Simulation summary

CoNi in C2/m by PBEsol+SOC => magnetic moment per formula unit 2.29 μB
Hf3InB5 in P-6m2, no. 187 by GGA-PBEsol => net moment per formula unit 0.00 μB
In5Bi2 in C2/m, no. 12 by r²SCAN => net magnetic moment 0.00 μB per formula unit
UNTe in P4/nmm, no. 129 by rVV10+SOC (remark: doubtful) => net magnetic moment 0.69 μB per formula unit
BeZnPo2 in I-42d, no. 122 by r²SCAN => net magnetic moment 0.00 μB/formula unit
Ag2Ni3SbO8 in R-3m, no. 166 by r²SCAN (remark: another spin order may be lower) => magnetic moment 3.00 μB per formula unit
Mn2Si in P-3m1 by GGA-PBE => total magnetization 0.1 μB per formula unit
BiZn2O2(PO4) in Pnma, no. 62 by r²SCAN => net moment per formula unit 0.00 μB